First-principles data

When a 2D sheet of GeSb2STe3 [R3m, #160] (2 monolayers) is calculated with rev-vdW-DF2, the cleaving energy is 0.49 J/m^2.

We ran r2SCAN on chalcopyrite copper thiogallate and found that its calculated density is 4.40 g cm⁻³ and its formation energy with respect to competing phases is -68 meV per atom. Measurements on it find a density of 4.35 g/cm³ (chalcopyrite).

We ran PBE activation and segregation energies in a Korhonen-type stress, solute and void model on Cu–0.05% Nb with a grain size of 200 nm and Σ5(100) twist grain boundaries and found that its log10(lifetime in hrs) is 4.33.

When zinc blende indium monophosphide is calculated with PBEsol, the lattice parameter a is 5.879 Å, the calculated density is 4.766 g cm⁻³, the ⟨dNN⟩ is 2.546 Å and the mean In–neighbor distance (4 nearest neighbors) is 2.546 Å. When it is measured, a = 5.873 Å (cubic) and the density is 4787 kg/m³ (cubic -43m).

We ran PBE on alpha-NaFeO2-type sodium indate (keeping the CuInO2 lattice) and found that its CBM effective mass is 0.25 m_e.

We ran TASK on zinc blende aluminium arsenide [F-43m, #216] (uniaxially strained by -2% along [111]) and found that its CBM effective mass is 0.31 m_e. As measured, unstrained AlAs (zinc blende, F-43m) has an electron mass of 0.71 m_e (density-of-states).

We ran PET-OMat-S (machine-learned potential) on TiSi3C4 [P-4m2, #115] (remark: without LO-TO splitting) and found that its highest optical phonon frequency at Γ is 835 1/cm.

We ran r2SCAN on Rb2NiP2 [Pmma, #51] and found that its magnetic moment per atom is 0.00 Bohr magnetons per atom.